Computed values

| crystal | symmetry | case | functional | result |
|---|---|---|---|---|
| y-Y$_{2}$Si$_{2}$O$_{7}$ | - | +2.25% shear strain between [001] and [010] | HSE06 | calculated lowest direct bandgap 7.177 eV |
| Pb$_{2}$Zn$_{3}$S$_{3}$Se$_{2}$ | R3m, no. 160 | on the lattice of Hg2Zn3S3Se2 | r²SCAN | calculated lowest direct bandgap 1.141 eV |
| Hg$_{2}$ZnSTe$_{2}$ | Cm, no. 8 | - | HSE06 | calculated lowest direct bandgap 0.510 eV; reciprocal of the direction-averaged inverse hole effective mass 0.121 m_e |
| ZrNAt | Pmmn, no. 59 | - | B3PW91 | calculated lowest direct bandgap 1.971 eV |